{"compound": "NiRu2Si6", "space_group": "I4/mmm", "method": "DFT-r2SCAN", "unit cell volume [Å³]": 255.7, "number of formula units Z": 2}
{"compound": "antifluorite magnesium germanide", "method": "vdW-DF3-opt2", "unit cell volume [Å³]": 258.7, "number of formula units Z": 4, "volume per atom [Å³]": 21.56}
{"compound": "FeP", "space_group": "P63/mmc", "method": "MACE-MPA-0 (machine-learned potential)", "remark": "doubtful: it relaxed to a cell whose proportions differ from the given one's by over 8%", "unit cell volume [Å³]": 44.81, "number of formula units Z": 2}
{"compound": "HfGeSiO6", "space_group": "P2", "method": "MACE-MPA-0 (machine-learned potential)", "unit cell volume (9 atoms) [Å³]": 164.3}
{"compound": "Fe3NaCs2As4", "space_group": "Ibam", "method": "DFT-r2SCAN", "unit cell volume [Å³]": 1076, "number of formula units Z": 4}
{"compound": "V3Zr2Si3B", "space_group": "Cmcm", "method": "DFT-r2SCAN", "unit cell volume [Å³]": 507.6, "number of formula units Z": 4}
{"compound": "defect chalcopyrite CdIn2Te4", "space_group": "I-4", "method": "r2SCANh", "unit cell volume [Å³]": 506.8, "number of formula units Z": 2}
{"compound": "SnSi2", "space_group": "P3m1", "method": "GFN1-xTB (tight binding)", "unit cell volume (6 atoms) [Å³]": 151.2, "volume per atom [Å³]": 25.20}
{"compound": "Sn5Co6Dy3", "space_group": "Immm", "method": "DFT-r2SCAN", "unit cell volume [Å³]": 517.4, "number of formula units Z": 2, "volume per atom [Å³]": 18.48}
{"compound": "Pt2Pd2Ni5", "space_group": "C2/m", "method": "MACE-MPA-0 (machine-learned potential)", "unit cell volume [Å³]": 235.8, "number of formula units Z": 2, "volume per atom [Å³]": 13.10}
{"compound": "Y2Pt", "space_group": "Pnma", "method": "DFT-r2SCAN", "unit cell volume [Å³]": 302.2, "number of formula units Z": 4}
{"compound": "V5C2", "space_group": "C2/c", "method": "DFT-r2SCAN", "unit cell volume [Å³]": 296.2, "number of formula units Z": 4}
{"compound": "In2NiFeCo2Zr4", "space_group": "Amm2", "method": "DFT-PBE", "unit cell volume (20 atoms) [Å³]": 343.5}
{"compound": "WAlLa2N5", "space_group": "I4mm", "method": "DFT-r2SCAN", "unit cell volume [Å³]": 256.5, "number of atoms in the cell": 18}
{"compound": "WTa", "space_group": "Cmmm", "method": "DFT (LDA)", "unit cell volume [Å³]": 64.52, "number of formula units Z": 2}
{"compound": "β-TaNO", "space_group": "P2_1/c", "method": "SevenNet-0+D3(BJ) (machine-learned potential)", "unit cell volume (12 atoms) [Å³]": 128.9, "volume per atom [Å³]": 10.74}
{"compound": "ZnSrC2O6", "space_group": "R-3", "method": "DFT-r2SCAN", "unit cell volume (hexagonal axes, Z = 3) [Å³]": 346.8, "volume per atom [Å³]": 11.56}
{"compound": "8H-silicon carbide", "method": "PET-OMat-S (machine-learned potential)", "unit cell volume [Å³]": 167.7, "number of atoms in the cell": 16, "volume per atom [Å³]": 10.48}
{"compound": "AgYGaSn", "space_group": "Pmmm", "method": "DFT (LDA)", "unit cell volume [Å³]": 80.73, "number of formula units Z": 1, "volume per atom [Å³]": 20.18}
{"compound": "cubic spinel zinc gallate", "method": "GFN1-xTB (tight binding)", "unit cell volume (Z = 8) [Å³]": 654.3}
{"compound": "WNbTi8N10", "space_group": "Cmmm", "method": "PET-OMAD-S (machine-learned potential)", "unit cell volume [Å³]": 379.5, "number of atoms in the cell": 40}
{"compound": "ScHfAu4", "space_group": "Cmmm", "method": "DFT-r2SCAN", "unit cell volume (Z = 2) [Å³]": 218.8}
{"compound": "Kr (krypton)", "space_group": "Im-3m", "method": "DFT (LDA)", "unit cell volume [Å³]": 77.09, "number of atoms in the cell": 2}
{"compound": "CrMo2Ta3N6", "space_group": "P3m1", "method": "MACE-MPA-0 (machine-learned potential)", "unit cell volume (Z = 1) [Å³]": 123.1, "volume per atom [Å³]": 10.26}
{"compound": "Hg4Cd2Se5S", "space_group": "Cm", "method": "Stillinger-Weber (force field)", "unit cell volume [Å³]": 659.4, "number of formula units Z": 2}
{"compound": "NiFeNb2Si2", "space_group": "I-42d", "method": "DFT-r2SCAN", "unit cell volume (Z = 4) [Å³]": 355.2}
{"compound": "IrMgAs2Se6", "space_group": "P2_1", "method": "r2SCAN+rVV10", "unit cell volume (80 atoms) [Å³]": 1718}
{"compound": "Au2Ca2AsP", "space_group": "Cm", "method": "DFT (LDA)", "unit cell volume [Å³]": 249.9, "number of formula units Z": 2}
{"compound": "Al2Te3 (aluminum telluride)", "space_group": "R3", "method": "DFT-PBE", "unit cell volume (hexagonal axes) [Å³]": 981.2, "number of atoms in the cell": 30, "volume per atom [Å³]": 32.71}
{"compound": "Fe2Mn5", "space_group": "C2/c", "method": "DFT-r2SCAN", "unit cell volume (28 atoms) [Å³]": 372.7, "volume per atom [Å³]": 13.31}
{"compound": "Ti3HfO8", "space_group": "I-42m", "method": "MACE-MPA-0 (machine-learned potential)", "unit cell volume [Å³]": 254.5, "number of atoms in the cell": 24}
{"compound": "cubic BAs", "space_group": "F-43m", "method": "AFQMC", "unit cell volume (8 atoms) [Å³]": 109.2}